At the DD-RSH-CAM level, the Ga_Nd defect in huntite-type B4Ga3NdO12 (remark: 4f levels left out) shows a transition level (0/2-) above Ev of 5.42 eV and a transition level (0/2-) below Ec of 3.12 eV. According to HSE06, the S_Hg defect in HgS2Zn (P-4m2) has a donor level (+/0) above Ev of 0.36 eV and a donor ionization energy (+/0) of 1.18 eV. According to DD-RSH-CAM, the H_i defect in LuO6Y3 (C2) has a transition level (+/-) above Ev of 4.52 eV and a transition level (+/-) below Ec of 2.51 eV. According to r2SCAN with HSE06 band edges, the N_Se defect in OsSbSe (P21/c) (remark: further charges may be stable) has a transition level (+/-) above Ev of 0.75 eV and a transition level (+/-) below Ec of 1.04 eV. According to DD-RSH-CAM, the Nb_Li defect in Li3NbO4 (P2/c) (Wyckoff 2e, x = 0, y = 0.09, z = 0.25) has a transition level (2-/4-) above Ev of 5.99 eV and a transition level (2-/4-) below Ec of 1.06 eV. According to DD-RSH-CAM, the V_H defect in B12CaH12 (C2/c) (8f (0.23, 0.46, 0.4)) (remark: further charges may be stable) has a donor level (+/0) above Ev of 3.42 eV, a donor ionization energy (+/0) of 4.56 eV, an acceptor ionization energy (0/-) of 5.87 eV and an acceptor level (0/-) below Ec of 2.11 eV. At the HSE06 level, the V_S defect in Ag2GeHgS4 (I-42m) shows a transition level (2+/0) above Ev of 0.65 eV and a transition level (2+/0) below Ec of 0.57 eV. At the r2SCAN with HSE06 band edges level, Nd on Na's site in K5Na3Mo4O16 (P1) (site 1a at 0.72 0.38 0.59) (remark: further charges may be stable; 4f levels left out) shows a double donor level (2+/+) above Ev of 4.52 eV, a double donor level (2+/+) below Ec of 1.36 eV, a donor level (+/0) above Ev of 5.00 eV and a donor ionization energy (+/0) of 0.88 eV. According to DD-RSH-CAM, O vacancy in Pb2Ti3O8 (C2/m) (site 8j at 0.09 0.23 0.89) (remark: further charges may be stable) has a double donor level (2+/+) above Ev of 2.57 eV, a double donor level (2+/+) below Ec of 1.10 eV, a donor level (+/0) above Ev of 3.33 eV and a donor ionization energy (+/0) of 0.34 eV. According to r2SCAN with HSE06 band edges, the Sr_Ag defect in Ag3NO3Se (R3c) has a donor level (+/0) above Ev of 1.77 eV and a donor ionization energy (+/0) of 0.08 eV. At the r2SCAN with HSE06 band edges level, the Ho_Al defect in hexagonal tungsten bronze-type AlF3 (crystallographic site 8d, x/a = 0.25, y/b = 0.25, z/c = 0) (remark: 4f levels left out) shows a donor level (+/0) above Ev of 2.07 eV, a donor ionization energy (+/0) of 8.18 eV and a transition level (0/2-) above Ev of 10.25 eV. At the r2SCAN+rVV10 with HSE06 band edges level, the Al_Mg defect in MgSe4Y2 (Fd-3m) shows a donor level (+/0) above Ev of 2.13 eV and a donor ionization energy (+/0) of 0.04 eV. According to HSE06, a nearest-neighbor Ge_Al–V_Al pair in wurtzite AlN (P63mc) has a double acceptor level (-/2-) above Ev of 2.40 eV and a double acceptor level (-/2-) below Ec of 3.20 eV. According to HSE06, the Fe_Nb defect in AgNbRb2S4 (Fddd) has an acceptor ionization energy (0/-) of 1.23 eV, an acceptor level (0/-) below Ec of 1.90 eV, a double acceptor level (-/2-) above Ev of 2.13 eV and a double acceptor level (-/2-) below Ec of 1.00 eV. According to r2SCAN+rVV10 with HSE06 band edges, the Al_Zn defect in CdTe3Zn2 (Cc) (on the 4a site, fractional coordinates 0.0, 0.42, 0.0) has a donor level (+/0) above Ev of 2.00 eV and a donor ionization energy (+/0) of 0.02 eV. According to HSE06, the V_O defect in hexagonal Dy2O3 (on the 1a site, fractional coordinates 0, 0, 0) (remark: further charges may be stable; 4f levels left out) has a transition level (2+/0) above Ev of 4.29 eV and a transition level (2+/0) below Ec of 1.46 eV. According to r2SCAN with HSE06 band edges, the Ta_i defect in AlO4Ta (C2/m) has a double donor level (2+/+) above Ev of 3.84 eV, a double donor level (2+/+) below Ec of 1.91 eV, a donor level (+/0) above Ev of 4.59 eV, a donor ionization energy (+/0) of 1.15 eV, an acceptor ionization energy (0/-) of 5.03 eV and an acceptor level (0/-) below Ec of 0.71 eV. According to r2SCAN+rVV10 with HSE06 band edges, the Sn_Ag defect in Ag2BeSe4Sn (I-4) (on the 2a site, fractional coordinates 0, 0, 0) (remark: further charges may be stable) has a double donor level (2+/+) above Ev of 0.09 eV, a double donor level (2+/+) below Ec of 1.34 eV, a transition level (+/-) above Ev of 1.38 eV and a transition level (+/-) below Ec of 0.06 eV. According to r2SCAN with HSE06 band edges, the Cl_O defect in O8Sr6Ti (Fm-3m) (Wyckoff 24e, x = 0.2, y = 0, z = 0) (remark: further charges may be stable) has a donor level (+/0) above Ev of 3.68 eV and a donor ionization energy (+/0) of 1.07 eV. At the r2SCAN with HSE06 band edges level, the Ge_Al defect in Al2F2GeO4 (Pnma) shows a transition level (+/-) above Ev of 5.21 eV and a transition level (+/-) below Ec of 1.25 eV. According to HSE06, Y on Hf's site next to Y on Hf's site in HfO2 (Pca21) has a transition level (0/2-) above Ev of 0.81 eV and a transition level (0/2-) below Ec of 5.28 eV. According to r2SCAN with HSE06 band edges, the Al_La defect in AlLaO3 (Cmcm) (Wyckoff 8e, x = 0.33, y = 0, z = 0) has a donor level (+/0) above Ev of 1.30 eV, a donor ionization energy (+/0) of 4.78 eV, an acceptor ionization energy (0/-) of 5.08 eV, an acceptor level (0/-) below Ec of 1.00 eV, a double acceptor level (-/2-) above Ev of 5.98 eV and a double acceptor level (-/2-) below Ec of 0.10 eV. At the r2SCAN with HSE06 band edges level, the F_O defect in ferroelectric Bi2Nb2O9Sr (on the 4a site, fractional coordinates 0, 0.3, 0.46) (remark: further charges may be stable) shows a donor level (+/0) above Ev of 3.40 eV. According to r2SCAN, a nearest-neighbor Ga_Zn–V_O pair in GaInO4Zn (P2/m) (ordered alloy structure) has a transition level (3+/+) above Ev of 1.16 eV.